First-principles data

Calculations on Ba2OsAlO6 (Fm-3m) with DFT (LDA) (remark: not the ground state) yield a magnetic moment of 1.54 μB per formula unit.
Calculations on InBa₃P (C2/m) with r2SCAN+rVV10 yield a magnetic moment of 0.32 μB per formula unit.